Calculated properties

When FePt4Pd3 in I4/mmm is calculated with r2SCAN, the total spin moment per formula unit is 6.08 μB.

We ran LDA on Ca3FeNb2O9 in P-3m1 (remark: doubtful: the run may have ended in a false, metastable or unconverged electronic or spin state; another spin order may be lower) and found that its net magnetic moment is 4.00 μB per formula unit.

When La2LuYTi4O10S4 in Amm2 is calculated with r2SCAN, the magnetic moment is 0.00 μB/formula unit.

We ran r2SCAN+D4 on monoclinic NbTe2 in C2/m and found that its total magnetic moment is 0.00 μB/formula unit.

We ran r2SCAN+U on Cr2O3 in Immm and found that its total spin moment per formula unit is 0.00 μB.

When Li2HgSb in P4/nmm is calculated with r2SCAN, the total spin moment is 0.00 μB per formula unit.

When Y2CrN in R-3m is calculated with PBEsol+SOC (remark: another spin order may be lower), the total spin moment is 3.72 μB per formula unit.

We ran HSE06 on Nd2Ni2Ga in Immm (remark: other calculations of this phase find no net moment) and found that its magnetic moment is 6.02 μB/formula unit.